First-principles data

We ran r2SCAN on Ruddlesden–Popper antiperovskite Li7O2Br3 (at T = 300 K) and found that its upper cut-off frequency enclosing 50% of the integrated spectral thermal conductivity κ(ω) for 100 nm grains is 78 cm^-1 and its upper cut-off frequency enclosing 90% of the integrated spectral thermal conductivity κ(ω) for 100 nm grains is 366 cm^-1.
We ran r2SCAN on La3AgSnS7 in P63 (at 300 K) and found that its upper cut-off frequency enclosing 50% of the integrated spectral thermal conductivity κ(ω) for 100 nm grains is 41 cm^-1 and its upper cut-off frequency enclosing 90% of the integrated spectral thermal conductivity κ(ω) for 100 nm grains is 92 cm^-1.